Simulation summary

With the free ion's multiplets, we obtain for rhombohedral Cu4EuAs2 [R-3m, #166] an effective magnetic moment of the free f ion at 300 K of 7.9 Bohr magnetons.